Calculated properties

We ran r2SCAN+rVV10 on C2H8Li2N10O3 [P-1] and found that its modulus of elasticity in shear is 12.3 GPa, its Young's modulus (Y) is 32.5 GPa, its Poisson's ratio σ is 0.32, its density is 1.73 g/cc, its bulk modulus (K) is 26.8 GPa and its universal elastic anisotropy index is 2.0.
We ran DFT (PBEsol) on an Au-for-Ni substitution (Au(Ni)) (next to 4 Co, 2 Fe, 2 Mn and 4 Ni) in Ni₄Co₂FeMn [No. 115] (1 in 16) and found that its D(E) averaged from about 0.4 eV below to about 0.4 eV above E_F is 1.061 states/eV per atom, its spin polarization P close to the Fermi level is -9.82 %, its net μ_spin per cell is 43.58 μB and its largest local spin magnetic moment μ_spin is 3.012 μB.
When In₃PtPd₂Ti₃ [No. 189] (+2.4% uniaxial strain along [0001]) is calculated with HISS, the total magnetic moment per atom is 0.40 μ_B/atom.
We ran r2SCAN+U on UK₃Cl₆ [No. 14] and found that its mean atomic volume is 32.5 A^3/atom.
We ran r2SCAN meta-GGA on Ta3VB8 [P6/mmm] and found that its stiffness coefficient c11 is 639 GPa, its stiffness coefficient c12 is 123 GPa, its stiffness coefficient c13 is 178 GPa, its stiffness coefficient c33 is 406 GPa and its stiffness coefficient c44 is 226 GPa.
We ran rev-vdW-DF2 on PtSn₂TaSe₈ [No. 156] and found that its D(E) averaged from about 0.4 eV below to about 0.4 eV above E_F is 0.259 states/eV per atom.
We ran HSE06 hybrid DFT on Mn on Ge's site in Ge(SeO3)2 [Pa-3] and found that its charge-state transition level (0/-) referenced to the VBM is 2.91 eV, its charge-state transition level (0/-) under the CBM is 2.18 eV, its charge-state transition level (-/2-) referenced to the VBM is 4.28 eV and its charge-state transition level (-/2-) under the CBM is 0.81 eV.
When ZrTeO5 [C2/c] is calculated with r2SCAN meta-GGA, the bulk/shear modulus ratio is 1.88, the v_l is 7.90 km s⁻¹, the shear-wave speed c_s is 4.41 km s⁻¹, the average sound velocity is 4.90 km s⁻¹, the T_D is 627 K and the minimum lattice contribution to the thermal conductivity is 1.7 W/(m K).
We ran HSE06 + SOC on electrons in AuGaSe2 [P42/m] and found that its peak τ-scaled power factor σS²/τ at room temperature under the constraint abs(S) ≥ 100 μV K⁻¹ is 4.3 ×10¹⁰ W/(m K² s) and its peak τ-scaled power factor σS²/τ at 600 K under the constraint abs(S) ≥ 100 μV K⁻¹ is 17 ×10¹⁰ W/(m K² s).
We ran mBEEF on LaY3Ni8 [Cm] and found that its D(E) averaged from about 0.4 eV below to about 0.4 eV above E_F is 0.626 states/eV per atom.
We ran GW (G₀W₀@r2SCAN) on VZn₂O₄ [No. 74] and found that its theoretical smallest valence-to-conduction band separation at the same k-point is 1.66 eV, its theoretical band gap with SOC is 1.64 eV, its Z(VBM) is 0.68 and its Z factor at the conduction band edge is 0.67.
We ran HSE06 hybrid DFT on a Mn-for-Sn substitution (Mn(Sn)) in Sn₇TiO₁₆ [No. 71] (site 2c at 0.5 0.5 0) and found that its charge-state transition level (0/-) referenced to the VBM is 2.39 eV and its charge-state transition level (0/-) under the CBM is 1.00 eV.